First-principles data

## chopinite Mg₃(PO₄)₂, holes
r2SCAN+SOC results
remark: The holes are so heavy that they may hop rather than move in bands, which the calculation assumes
thermopower S with 1e+18 carriers/cm³ at 900 K: 849 μV K⁻¹
thermopower S with 1e+19 carriers/cm³ at 900 K: 651 μV K⁻¹
thermopower S with 1e+20 carriers/cm³ at 900 K: 452 μV K⁻¹
thermopower S with 1e+21 carriers/cm³ at 900 K: 251 μV K⁻¹

## HfV₃In₂C₂ (P3m1)
PET-OMAD-S (machine-learned potential) results
lowest Γ-point phonon frequency excluding acoustic modes (imaginary reported as negative): 65.81 1/cm

## Zr₂O(AsO₄)₂ (C2/m), at 600 K
r2SCAN meta-GGA results
a-axis lattice thermal conductivity of a single 100 nm grain: 1.4 W/(m K)
intragranular κ_lat along the b axis (grain size 100 nm): 2.4 W/(m K)
lattice thermal conductivity κL of an individual 100 nm crystallite along the c axis: 1.6 W/(m K)

## Sc₄Ga₂O₉ (Cmc2₁)
PBE0 results
ΔEf: -3.1 eV atom⁻¹